Simulation summary

Ca3Mg2Cu2Sb4 (P-3m1)
functional: r²SCAN+rVV10
maximum phonon frequency: 300 cm^-1
arithmetic mean of the phonon frequencies: 147 cm^-1
ΘD from the first moment of the phonon DOS: 282 K
largest gap in the phonon spectrum: 0 cm^-1
vibrational energy at 0 K: 27.3 meV per atom
constant-volume specific heat capacity at 298 K: 0.334 kJ/(kg K)

Rh6Al2B (Fm-3m), Sn substituting for Al, 1 in 8
functional: optB88-vdW
remark: doubtful: it includes the strain energy of another functional's geometry
substitution energy: 1.12 eV

AcNiSbH (P3m1)
functional: r2SCAN
real part of the relative permittivity at 633 nm: 6.2
Im(ε) at 633 nm: 6.5

Ni4In (Imma)
functional: r2SCAN
formation enthalpy: 0.01 eV per atom

CdZn4Se4S (Imm2), In_Cd defect, optimal growth conditions for forming the defect
functional: r²SCAN with HSE06 band edges
remark: further charges may be stable
ΔHf (EF = E_VBM + Eg/2): -0.08 eV

AuGeF6 (P-1)
functional: r²SCAN+rVV10
formation enthalpy: -2.01 eV per atom

Rb2BiTe2 (Cmc2_1)
functional: r²SCAN+rVV10
hull distance: 77 meV per atom
crystal binding energy relative to isolated atoms: 2.65 eV per atom
mass per unit volume: 4.98 g/cc
DFT+SOC formation energy: -0.793 eV per atom

Co4Rh3 (I4/mmm)
functional: r2SCAN
perceptual lightness L*: 86
a*: 1
colour coordinate b*: 2
CIELAB chroma C*: 2

Be5MgS4Te2 (P3m1)
functional: r2SCAN
lowest zone-center optical phonon frequency (negative if imaginary): 50.37 cm^-1

Ba4Cd2BiAsSb2 (Pm)
functional: r2SCAN
lowest zone-center optical phonon frequency (negative if imaginary): 43.17 cm^-1

Mg8Ir2Ga (C2/m)
functional: r2SCAN
NN Mg–Ir separation: 2.65 Å
NN Mg–Ga separation: 2.82 Å

Zr3CSe3 (P21/m)
functional: r2SCAN
ε2 at 0.5 eV excluding the intraband (Drude) term: 8.7
ε2 at 0.75 eV excluding the intraband (Drude) term: 5.1
ε2 at 1 eV excluding the intraband (Drude) term: 9.6
ε2 at 1.25 eV excluding the intraband (Drude) term: 13
ε2 at 1.5 eV excluding the intraband (Drude) term: 15
ε2 at 2 eV excluding the intraband (Drude) term: 8.9

Sc5HfCo6 (Cmmm)
functional: r2SCAN
N(EF): 0.36 per eV per atom

Rb3Li2PbCl9 (P-3m1)
functional: r²SCAN+rVV10 shifted to the HSE06 gap
n(E ⊥ c) at 589 nm: 1.91
real part of the refractive index for E ∥ c at 589 nm: 2.21

MoPt5 (P-62m)
functional: PBEsol
average volume per atom: 15.0 Å3/atom

C12H10N2NiO4 (C2/c)
functional: r²SCAN+rVV10
n(C 2p) per atom summed over filled states: 2.7
occupied C 2p band center relative to the valence band maximum: -5.93 eV
n(O 2p) per atom summed over filled states: 4.7
occupied O 2p band center relative to the valence band maximum: -4.36 eV